Computed values

r²SCAN run on Al4Ce3Si6 (space group P-3m1, No. 164) finished: unit cell volume (Z = 1) = 272.9 Å³, volume per atom = 20.99 Å³
r²SCAN+rVV10 run on SnY4Sb3 (space group Pm-3m, No. 221) finished: unit cell volume = 236.8 Å³, number of atoms in the cell = 8
r²SCAN run on hafnium molybdate (space group P63/m, No. 176) finished: unit cell volume (Z = 6) = 1344 Å³
r²SCAN run on ZnGeN2 (space group I-42d) finished: unit cell volume (Z = 4) = 182.4 Å³
r²SCAN run on NbV2C2 (space group R-3m) finished: unit cell volume (hexagonal axes) = 167.0 Å³, number of atoms in the cell = 15
r²SCAN run on Ge5SnS4Se2 (space group P-3m1, No. 164) finished: unit cell volume (12 atoms) = 255.1 Å³
GGA-PBEsol run on Fe2Mn3 (space group P4/mmm, No. 123) finished: unit cell volume = 106.7 Å³, number of atoms in the cell = 10
GGA-PBEsol run on Cd3SiGe2N6 (space group C2/m) finished: unit cell volume (24 atoms) = 255.4 Å³
GGA-PBEsol run on W3NbSi8 (space group Pmmm, No. 47) finished: unit cell volume = 163.3 Å³, number of atoms in the cell = 12, volume per atom = 13.61 Å³
r²SCAN+rVV10 run on Ag(C6H6N4)(PF6) (space group P-1, No. 2) finished: unit cell volume = 252.7 Å³, number of formula units Z = 1
r²SCAN run on FeB-type HfB (space group Pnma) finished: unit cell volume (8 atoms) = 103.4 Å³, volume per atom = 12.92 Å³
MACE-MPA-0 (machine-learned potential) run on SiGe (space group I-4m2, No. 119) finished: unit cell volume = 69.02 Å³, number of formula units Z = 2